DFT results

Y8C2BiSb3 (space group Amm2, No. 38) | r2SCAN meta-GGA | unit cell volume: 726.9 Å³ | number of formula units Z: 2
1T-Gd2CBr2 | r2SCAN+rVV10 | unit cell volume: 122.0 Å³ | number of formula units Z: 1
NaLi3Th2Se6 (space group C2/m, No. 12) | r2SCAN meta-GGA | volume of the conventional unit cell (24 atoms): 597.1 Å³
Al4PAsSb2 (space group I-4) | DFT-LDA | conventional cell volume (16 atoms): 395.6 Å³
RuPdGeSi (space group P21, No. 4) | BLYP (remark: doubtful: this method may have relaxed the cell to another structure than the given one) | cell volume: 132.0 Å³ | number of formula units Z: 2 | volume per atom: 16.49 Å³
Ba2C3 (space group C2/m, No. 12) | r2SCAN+rVV10 | unit cell volume: 202.9 Å³ | number of formula units Z: 2
In2AsO5 (space group P-1, No. 2) | MACE-MPA-0 (machine-learned potential) | volume of the conventional unit cell (16 atoms): 222.7 Å³ | volume per atom: 13.92 Å³
LaNiCuGa (space group R3m) | r2SCAN meta-GGA | cell volume V (hexagonal axes, 12 atoms): 226.9 Å³
MnPdHg8 (space group Pm, No. 6) | r2SCAN meta-GGA | unit cell volume (20 atoms): 474.8 Å³
Mg3Ni2Ge2 (space group Pbcm) | r2SCAN meta-GGA | volume of the conventional unit cell (28 atoms): 451.1 Å³
Hf3PtAl3Si2 (space group P-62m, No. 189) | r2SCAN meta-GGA | volume of the unit cell: 149.8 Å³ | number of formula units Z: 1
Ba2SrCu6Al3 (space group C2/m, No. 12) | HSE06 hybrid DFT | cell volume: 549.6 Å³ | number of atoms in the cell: 24